Task: estimate the HSE06 result for Sn2Si3Ge3 in Pm.
Answer: formation energy per atom 0.1 eV per atom